At the AMSET without the carriers' screening of phonons (r2SCAN's bands fitted to HSE06's, with spin-orbit coupling) level, CsSbS2 [P21/c] shows a fraction of electron scattering due to polar phonons in the pure crystal at 600 K of 97 %, a thermoelectric power factor (PF) anisotropy ratio, best/worst axis, with electron doping optimised for the best axis (AMSET, T = 600 K) of 73.3, a peak n-type thermoelectric power factor S²σ at 600 K along the most favorable axis, from AMSET of 7.5 μW/(cm K²), an electrical conductivity at an electron concentration of 10¹⁹ cm⁻³ and 600 K (AMSET) of 6 S/cm and an electron mobility at n = 10¹⁹ cm⁻³ and 600 K (AMSET) of 4 cm² V⁻¹ s⁻¹.